{"formula": "ScSbTe3", "sg": "R3m", "case": "temperature: 300", "xc": "Boltzmann equation in PET-MAD, on a structure that the potential relaxed and DFT didn't", "MLIP-BTE ⟨κ_lat⟩ at room temperature [W/m-K]": 1.82, "MLIP-BTE lattice thermal conductivity κ_L in the best-conducting direction at room temperature [W/m-K]": 2.40, "smallest principal value of the MLIP-based BTE lattice thermal conductivity tensor at room temperature [W/m-K]": 0.65, "max-to-min anisotropy ratio of the phonon thermal conductivity at room temperature from BTE calculations with a machine-learned force field": 3.68, "κ_L,avg (300 K, isotopically pure, BTE, MLIP) [W/m-K]": 1.83, "phonon ⟨Γ/ω⟩ at room temperature (MLIP, BTE) [%]": 2.64}
{"formula": "monoclinic C15H8O2NF3", "sg": "Cc", "xc": "HSE06+D3", "mean atomic volume [Å3/atom]": 10.5}
{"formula": "trigonal TlAlW2O8", "sg": "P-3m1", "xc": "r²SCAN", "electron effective mass m_n* (density of states) [m_0]": 14, "effective DOS N_c (T = 300 K) [cm⁻³]": 1.3e+21, "energy difference between the first and second conduction bands [eV]": 0.00, "m_h* [m_0]": 3.2, "hole density-of-states effective mass [m_0]": 9.3, "N_V (300 K) [cm⁻³]": 7.1e+20}
{"formula": "BaSrMgP2", "sg": "Cmc21", "case": "holes", "xc": "r2SCAN + SOC", "peak thermoelectric power factor per relaxation time at room temperature [×10¹⁰ W/(m K² s)]": 5.5, "peak thermoelectric power factor per relaxation time at 600 K [×10¹⁰ W/(m K² s)]": 16, "peak thermoelectric power factor per relaxation time at 900 K [×10¹⁰ W/(m K² s)]": 26}
{"formula": "monoclinic bismuth phosphide", "sg": "C2/m", "xc": "r2SCAN+rVV10", "intraband plasma frequency [eV]": 5.73, "RMS Fermi velocity [×10⁵ m/s]": 13.3, "product of resistivity and mean free path [×10⁻¹⁶ Ω m²]": 20.5, "smallest principal plasma frequency [eV]": 1.28, "largest principal value of ω_p [eV]": 7.69, "ρλ product along the best axis [×10⁻¹⁶ Ω m²]": 11.6}
{"formula": "tetragonal ordered ZnS0.75Se0.25", "sg": "P-4m2", "xc": "r2SCAN+D3(BJ)", "lowest Γ-point phonon frequency excluding acoustic modes (imaginary reported as negative) [cm^-1]": 67.67, "average high-frequency dielectric constant": 5.668, "static refractive index n(0) averaged over directions": 2.381, "birefringence Δn (n_e − n_o)": -0.004}
{"formula": "tetragonal CaIr2Ga2", "sg": "P4/nmm", "xc": "r²SCAN", "modulus of rigidity [GPa]": 35.3, "Young's modulus (Y) [GPa]": 97.4, "Poisson's coefficient ν": 0.38, "D_calc [g/cm^3]": 10.3, "bulk modulus −V(∂P/∂V) [GPa]": 132, "Ranganathan–Ostoja-Starzewski anisotropy index": 0.17}
{"formula": "trigonal Sc2Pt4GaAl", "sg": "P-3m1", "xc": "r²SCAN", "electronic density of states N(E_F) with SO coupling [per eV per atom]": 0.56}